Computed values

[HSE] Nb3CrS6 (P6322): calculated band gap = 0.0 eV
[r²SCAN] alumotantite (TaAlO4): rms displacement at 298 K (Al, a) = 0.062 Å, rms displacement at 298 K (Al, b) = 0.056 Å, rms displacement at 298 K (Al, c) = 0.054 Å, rms displacement at 298 K (Ta, a) = 0.048 Å, rms displacement at 298 K (Ta, b) = 0.049 Å, rms displacement at 298 K (Ta, c) = 0.053 Å
[r²SCAN] MgNi2In2 (Pmmn): absorption of a small sphere in water (400 to 700 nm) = 21 μm²/μm³, absorption of a small sphere in water (700 to 1350 nm) = 5.5 μm²/μm³
[r2SCAN+rVV10] Bi2GaRb3 (Ibam): field gradient Vzz (Ga) = 0.71 ×10²¹ V/m², field gradient's asymmetry (Ga) = 0.24, quadrupole coupling size (Ga) = 2.92 MHz, highest NQR line (Ga) = 1.47 MHz, field gradient Vzz (Bi) = -58.5 ×10²¹ V/m², field gradient's asymmetry (Bi) = 0.36
[a fit to the RPA's screening (on r2SCAN's bands)] InCd2AgS4 (I-42m): inverse range of the screening = 1.22 Å⁻¹
[r²SCAN] NbAlO4 (P2/c): mean Bader basin volume (Al) = 3.2 Å³, mean Bader basin volume (Nb) = 8.9 Å³, mean Bader basin volume (O) = 12.0 Å³
[r²SCAN] Cu2Pd3Si (Cmmm): interband ε2 (3 eV) = 8.5, interband ε2 (5 eV) = 5.6
[r²SCAN] CuAlTeS (Cc): quadrupole coupling size (Al) = 1.88 MHz, highest NQR line (Al) = 0.559 MHz, field gradient Vzz (Te) = -19.7 ×10²¹ V/m², field gradient's asymmetry (Te) = 0.61, field gradient Vzz (S) = 4.33 ×10²¹ V/m², field gradient's asymmetry (S) = 0.74